According to r²SCAN+rVV10, harmonic, TiSb2 (I4/mcm) (element: Sb) has a one-dimensional root-mean-square displacement of antimony at 298 K from dispersion-corrected r2SCAN of 0.077 Å.